Simulation summary

r²SCAN run on tetragonal In6Ag2Ba (P4/mmm, tetragonal) finished: stiffness coefficient c11 = 64.0 GPa, stiffness coefficient c12 = 33.6 GPa, stiffness coefficient c13 = 41.1 GPa, stiffness coefficient c33 = 59.7 GPa, stiffness coefficient c44 = 24.2 GPa, stiffness coefficient c66 = 7.2 GPa